First-principles data

- orthorhombic Ca-Co-Rh compound Ca2CoRh2 (space group Immm, No. 71): r2SCAN meta-GGA ΔE_hull 42 meV atom⁻¹, cohesive energy per atom 4.23 eV atom⁻¹, DOS at EF 0.48 per eV per atom, bare Sommerfeld coefficient 5.70 mJ/(mol K²), crystal density 5.81 g cm⁻³
- monoclinic copper gold germanide CuAu8Ge2 (space group C2/m, No. 12): r2SCAN meta-GGA ΔE_hull 98 meV atom⁻¹, cohesive energy per atom 3.46 eV atom⁻¹, DOS at EF 0.31 per eV per atom, bare Sommerfeld coefficient 7.9 mJ/(mol K²), crystal density 15.38 g cm⁻³, heat of formation with spin-orbit effects included 0.084 eV atom⁻¹